Calculated properties

Compound; Space group; Functional; Result
Li3B4; R-3m; r2SCAN+rVV10; "unit cell volume (hexagonal axes) 193.0 Å³; number of atoms in the cell 21"
Ge (germanium); -; DFT (PBE); "unit cell volume 190.8 Å³; number of atoms in the cell 8; volume per atom 23.86 Å³"
Rb3ClF2; Immm; r2SCAN+rVV10; "cell volume 325.1 Å³; number of atoms in the cell 12"
YScIn2N4; P4mm; HSE06 hybrid DFT; "unit cell volume 102.1 Å³; number of atoms in the cell 8; volume per atom 12.76 Å³"